Simulation summary

[r2SCAN] Gd2SiI2 (space group #164): heat of formation = -1.30 eV atom⁻¹